## V2W2GeC3 (space group P-6m2)
DFT-r2SCAN results
volume of the conventional unit cell: 88.40 Å³
number of formula units Z: 1

## Ru3AgNi2 (space group P3m1)
BEEF-vdW results
volume of the conventional unit cell (Z = 1): 83.00 Å³

## PrIn7Se20 (space group Cm)
r2SCAN+rVV10 results
volume of the conventional unit cell: 1554 Å³
number of atoms in the cell: 56

## SrMgPd2Cd (space group I-4m2)
TM results
volume of the conventional unit cell: 219.9 Å³
number of atoms in the cell: 10

## CdZn3Se2STe (space group Cm)
DFT-HSE06 results
volume of the conventional unit cell: 400.6 Å³
number of formula units Z: 2

## PaHg (space group P-6m2)
DFT-r2SCAN results
volume of the conventional unit cell: 48.10 Å³
number of formula units Z: 1
volume per atom: 24.05 Å³

## GeSc2S2Te2 (space group I-4m2)
MACE-MPA-0 (machine-learned potential) results
volume of the conventional unit cell: 351.6 Å³
number of atoms in the cell: 14

## ZnTc2S4 (space group I-4m2)
DFT-r2SCAN results
volume of the conventional unit cell: 493.6 Å³
number of atoms in the cell: 28

## V3Ag2 (space group I4/mmm)
DFT-PBEsol results
volume of the conventional unit cell: 144.9 Å³
number of formula units Z: 2
volume per atom: 14.49 Å³

## Si (space group P21/m)
DFT-r2SCAN results
volume of the conventional unit cell (10 atoms): 210.9 Å³

## TiCoGa4Al (space group P4/mmm)
BEEF-vdW results
volume of the conventional unit cell (Z = 1): 109.1 Å³
volume per atom: 15.59 Å³

## Ga4AlN5 (space group I-4)
DFT-PBEsol results
volume of the conventional unit cell: 223.6 Å³
number of formula units Z: 2